{"compound": "Al2InGaO6", "space_group": "R3, no. 146", "method": "PBE", "V/N [A^3/atom]": 10}